Calculated properties

Compound; Symmetry; Method; Remark; Result
MoCd12; #204; MACE-MPA-0 (machine-learned potential); -; "volume of the conventional unit cell 580.9 Å³; number of atoms in the cell 26; volume per atom 22.34 Å³"
Li2Mn2Tl13O3; #12; r2SCAN meta-GGA; -; "unit-cell volume 910.0 Å³; number of formula units Z 2; volume per atom 22.75 Å³"
famatinite Cu3SbS4; #121; DFT (PBEsol); -; conventional cell volume (16 atoms) 305.2 Å³
Ga2AlNAs2; #44; MACE-MPA-0+D3(BJ) (machine-learned potential); doubtful: it relaxed to a cell whose proportions differ from the given one's by over 8%; "unit cell volume 214.7 Å³; number of atoms in the cell 12"
LiPu3Cl8; R-3m; r²SCAN+rVV10; -; unit cell volume (hexagonal axes, Z = 3) 916.9 Å³
AuSn5P4; I4/mmm; DFT (PBEsol); -; "conventional cell volume 426.0 Å³; number of formula units Z 2; volume per atom 21.30 Å³"
Ba2Y2S5; #10; r2SCAN meta-GGA; -; "volume of the conventional unit cell 504.5 Å³; number of formula units Z 2"
cadmium monosulfide; #186; MACE-MPA-0 (machine-learned potential); -; "cell volume V 421.0 Å³; number of atoms in the cell 16"
calcite-type iron(III) borate; -; r²SCAN+U; -; "unit-cell volume (hexagonal axes) 270.3 Å³; number of formula units Z 6"
TiTaVSi6; #3; PET-MAD-S 1.6 (machine-learned potential); -; "volume of the conventional unit cell 121.6 Å³; number of atoms in the cell 9; volume per atom 13.51 Å³"
Rb4PbTiO6; #38; r²SCAN+U; -; "unit cell volume 456.0 Å³; number of atoms in the cell 24; volume per atom 19.00 Å³"
CuAlSSe; #24; HSE06 hybrid DFT; -; "conventional cell volume 323.1 Å³; number of atoms in the cell 16"